EuNiGeSi (space group Cmcm) / r2SCAN / net moment per formula unit 0.00 μB
Ac2GeI2 (space group R-3m) / r2SCAN+D4 / total spin moment 0.00 μB per formula unit
lead iron neptunium oxide (PbFeNpO$_{6}$) (space group No. 163) / r2SCAN+U / total magnetic moment 0.00 μB/formula unit
I$_{6}$O$_{18}$RbTl$_{3}$ (space group No. 2) / r2SCAN / magnetic moment 0.00 μB per formula unit